Sn2SbI (P3m1) by SCAN -> volume of the unit cell 151.3 Å³, number of formula units Z 1, volume per atom 37.81 Å³
MnPd3 (P63/mmc) by r2SCAN -> volume of the conventional unit cell (Z = 2) 119.4 Å³
CsRb2KAu2Bi2 (Pm) by MACE-MPA-0+D3(BJ) (machine-learned potential) -> conventional cell volume 303.3 Å³, number of formula units Z 1, volume per atom 37.92 Å³
Mg2P2Se6 (R-3) by r2SCAN+rVV10 -> cell volume V (hexagonal axes) 716.4 Å³, number of formula units Z 3, volume per atom 23.88 Å³
LiZr3C2ON (P4/mmm) by r2SCAN -> cell volume V 96.32 Å³, number of formula units Z 1
PbCdTe2 (Pmn21) by PET-OMAD-S (machine-learned potential) (remark: doubtful: it relaxed to a cell whose proportions differ from the given one's by over 8%) -> volume of the conventional unit cell 248.5 Å³, number of formula units Z 2
YP3O9 (Cc) by r2SCAN -> unit cell volume (52 atoms) 766.5 Å³
CoNiSi (F-43m) by MACE-MPA-0 (machine-learned potential) -> volume of the unit cell (Z = 4) 156.8 Å³